Simulation summary

| Formula | Method | Remark | Result |
|---|---|---|---|
| film of Sc(0001) on Si$_{2}$N$_{2}$O(110) | r²SCAN+rVV10 | this method failed its lab check | work of separation (WoS) 2.86 J m-2; adhesion work (no more than twice the surface energy of the metal) 2.86 J m-2 |
| AlB$_{2}$(0001)/body-centered cubic W(111) stack | r²SCAN+rVV10 | - | work of interfacial separation 4.35 J m-2; smallest cross-interface atomic separation 2.54 Å; ΔΦ (AlB$_{2}$ relative to W) 0.288 eV |
| BP(110)/Cr$_{2}$O$_{3}$(10$\bar{1}$1) stack | r²SCAN+rVV10 | - | work of interfacial separation 2.71 J m-2; smallest cross-interface atomic separation 1.43 Å; interfacial dipole shift 1.17 eV |
| SrBi$_{2}$Ta$_{2}$O$_{9}$(100)/MgIn$_{2}$S$_{4}$(100) stack | r²SCAN+rVV10 | - | work of interfacial separation 1.19 J m-2; smallest cross-interface atomic separation 1.93 Å; interfacial dipole shift -0.445 eV |